Pb5S4Se [C2/m], on the lattice of Ca5S4Se by DFT (PBEsol) -> lowest zone-centre optic mode frequency (negative when imaginary) 51.97 cm-1
BaLaPuO6 [P-31c] by r²SCAN+U -> minimum Pu–O interatomic distance 2.00 Å, minimum La–O interatomic distance 2.42 Å, minimum Ba–O interatomic distance 2.72 Å
V2CuAl [I4/mmm] by DFT (r2SCAN) -> DOS(E<sub>F</sub>) 0.50 per eV per atom
BaCa4Pd2 [Ima2] by DFT (r2SCAN) -> E<sub>f</sub> -0.39 eV/atom
thortveitite-type cadmium diarsenate [C2/m, No. 12] by DFT (r2SCAN) -> bulk/shear modulus ratio 2.94, longitudinal sound velocity 5.34 km s⁻¹, transverse sound velocity 2.59 km s⁻¹, mean acoustic wave velocity 2.91 km s⁻¹, Debye temperature θ<sub>D</sub> 361 K, minimum lattice thermal conductivity κ<sub>min</sub> 1.0 W/(m·K)
Rb<sub>2</sub>KTl<sub>3</sub>Br<sub>6</sub> [C2/m, No. 12] by r²SCAN+rVV10 -> electron DOS effective mass 0.46 m0, 300 K effective density of conduction-band states N<sub>C</sub> 7.7e+18 cm^-3, energy distance from the lowest conduction band to the next 0.47 eV, m<sub>h</sub> 4.4 m0, m*<sub>DOS</sub>,h 4.6 m0, effective DOS N<sub>v</sub> (T = 300 K) 2.5e+20 cm^-3
TaCuGe [Pnma, No. 62] by DFT (r2SCAN) -> elastic stiffness C11 293 GPa, elastic stiffness C12 152 GPa, elastic stiffness C13 107 GPa, elastic stiffness C22 293 GPa, elastic stiffness C23 153 GPa, elastic stiffness C33 276 GPa
MgCdSe<sub>2</sub> [P3m1, No. 156], vanadium-on-Mg substitution by r²SCAN+rVV10 with HSE06 band edges -> 0–0 transition energy for hole capture starting from charge state 0 1.47 eV, d<sub>FC</sub> (hole capture, initial charge state 0) 0.45 eV, average phonon energy for hole capture in charge state 0 24 meV, lower limit of the Huang-Rhys parameter for hole capture at q = 0 19.0, classical hole capture barrier from the configuration coordinate diagram (initial charge 0) 0.57 eV, photoluminescence peak energy for radiative recombination of a valence-band hole with the defect in charge state 0 1.01 eV